First-principles data

| compound | space group | functional | result |
|---|---|---|---|
| La2Pd3PtGe4 | P-4m2 | r2SCAN | nearest neighbours (Pd–Ge) 2.50 Å; nearest neighbours (Pt–Ge) 2.55 Å; nearest neighbours (La–Ge) 3.31 Å |
| Ba4AgInSe6 | #14 | r²SCAN+rVV10 | nearest neighbours (In–Se) 2.59 Å; nearest neighbours (Ag–Se) 2.65 Å; nearest neighbours (Ba–Se) 3.16 Å |
| RuIn3 | P42/mnm | r2SCAN | nearest neighbours (Ru–In) 2.65 Å |
| CrNb2S6 | #12 | r²SCAN+rVV10 | nearest neighbours (Nb–S) 2.37 Å; nearest neighbours (Cr–S) 2.40 Å |
| ordered Ta0.5Nb1.5Se | #12 | r2SCAN | nearest neighbours (Nb–Se) 2.62 Å; nearest neighbours (Ta–Se) 2.81 Å |
| Cu2ZrBr6 | #148 | r²SCAN+rVV10 | nearest neighbours (Cu–Br) 2.36 Å; nearest neighbours (Zr–Br) 2.64 Å |
| CsTaSiSe5 | P-1 | r²SCAN+rVV10 | nearest neighbours (Si–Se) 2.25 Å; nearest neighbours (Ta–Se) 2.45 Å; nearest neighbours (Cs–Se) 3.61 Å |
| Mg2Pt2Zn | Immm | r2SCAN | nearest neighbours (Pt–Zn) 2.51 Å; nearest neighbours (Mg–Pt) 2.72 Å |
| Y2Ir5SnSi2 | #127 | r2SCAN | nearest neighbours (Ir–Si) 2.43 Å; nearest neighbours (Y–Si) 2.77 Å; nearest neighbours (Ir–Sn) 2.84 Å |
| ordered Ge0.75Si0.25 | #115 | r2SCAN | nearest neighbours (Ge–Si) 2.41 Å; nearest neighbours (Ge–Ge) 2.45 Å |
| ordered ZnSe0.75S0.25 | #215 | r2SCAN | nearest neighbours (Zn–S) 2.36 Å; nearest neighbours (Zn–Se) 2.45 Å |
| NH4CuPO4·H2O | #14 | r²SCAN+rVV10 | nearest neighbours (H–O) 0.99 Å; nearest neighbours (N–H) 1.03 Å; nearest neighbours (P–O) 1.53 Å; nearest neighbours (Cu–O) 1.92 Å |
| Tl2BaNb2O7 | #12 | r²SCAN+rVV10 | nearest neighbours (Nb–O) 1.85 Å; nearest neighbours (Tl–O) 2.59 Å; nearest neighbours (Ba–O) 2.81 Å |
| YSbTe | #129 | r²SCAN+rVV10 | nearest neighbours (Sb–Sb) 3.00 Å; nearest neighbours (Y–Te) 3.14 Å |
| LiWSb2O8 | #65 | r²SCAN+U | nearest neighbours (W–O) 1.94 Å; nearest neighbours (Sb–O) 1.96 Å; nearest neighbours (Li–O) 2.06 Å |
| ordered K0.5Na0.5NpBr4 | #2 | r²SCAN+U | nearest neighbours (Np–Br) 2.86 Å; nearest neighbours (Na–Br) 2.93 Å; nearest neighbours (K–Br) 3.18 Å |